{"compound": "Ca2BN2Br", "space_group": "R-3m", "method": "r2SCAN", "valence-band separation Ev1 − Ev2 [eV]": 0.35}
{"compound": "strontium selenide (SrSe₃)", "space_group": "P2₁", "method": "r²SCAN+rVV10", "valence-band separation Ev1 − Ev2 [eV]": 0.00}
{"compound": "barium lanthanum vanadium oxide (Ba₂LaV₃O₁₁)", "space_group": "P2₁/c", "method": "r2SCAN", "valence-band separation Ev1 − Ev2 [eV]": 0.00}
{"compound": "calcium indium nitride (Ca₃InN₃)", "space_group": "Cmcm", "method": "r2SCAN", "valence-band separation Ev1 − Ev2 [eV]": 0.12}
{"compound": "cesium cadmium indium arsenide (CsCdInAs₂)", "space_group": "C2/m", "method": "r²SCAN+rVV10", "valence-band separation Ev1 − Ev2 [eV]": 0.05}
{"compound": "CdZnSe2", "space_group": "P3m1", "method": "r²SCAN+rVV10", "valence-band separation Ev1 − Ev2 [eV]": 0.00}
{"compound": "CsLuCdTe3", "space_group": "Cmcm", "method": "r²SCAN+rVV10", "valence-band separation Ev1 − Ev2 [eV]": 0.05}
{"compound": "Cs2Hg2GeBr4", "space_group": "I4/mmm", "method": "r²SCAN+rVV10", "valence-band separation Ev1 − Ev2 [eV]": 1.67}